Simulation summary

r2SCAN+U predicts that dittmarite-type KNiPO₄·H₂O has a conventional cell volume (Z = 2) of 215.0 Å³.

PET-MAD-S 1.6+D3(BJ) (machine-learned potential) gives ZnHgSeTe (space group R3m) a unit cell volume (hexagonal axes) of 340.2 Å³ and a number of atoms in the cell of 12.

DFT (r2SCAN) predicts that V₃Ti (space group Cmmm) has a conventional cell volume (8 atoms) of 113.9 Å³.

DFT (r2SCAN) predicts that La2Ni7P4 (space group Pmn21) has a unit-cell volume (26 atoms) of 375.4 Å³ and a volume per atom of 14.44 Å³.